Calculated properties

Compound & Symmetry & Functional & Absorptive part ε_2 of the interband dielectric function averaged from 800 to 2500 nm \\
\hline
SrAu2 & I4_1/amd & r2SCAN meta-GGA & 20 \\
Pt2Si & P-62m & r2SCAN meta-GGA & 14 \\
ScTiCu4ZnAl & P4/mmm & r2SCAN meta-GGA & 33 \\
SrAu6Al & P4/mmm & r2SCAN meta-GGA & 45 \\
La4In3Sn & I4/mmm & r2SCAN meta-GGA & 40 \\
ErIr3B2 & P6/mmm & r2SCAN meta-GGA & 31 \\
La2Ni4PdSb3 & P-4m2 & r2SCAN meta-GGA & 27 \\
Mg6PdAu5 & Immm & r2SCAN meta-GGA & 25 \\
Zr5Ga3S & P63/mcm & r2SCAN meta-GGA & 30 \\
Pd5ZnSi & P4/mmm & r2SCAN meta-GGA & 22 \\
Sc2Pd2Si3 & Cmcm & r2SCAN meta-GGA & 26 \\
LaMg2GaSi & I4mm & r2SCAN meta-GGA & 30 \\
SrAg2Sn2 & C2/m & r2SCAN meta-GGA & 12 \\
ScPtSi & P-6m2 & r2SCAN meta-GGA & 19 \\
CeRhAsN & P4/nmm & r2SCAN meta-GGA & 16 \\
Ti2Pd3Zn & P4mm & r2SCAN meta-GGA & 26 \\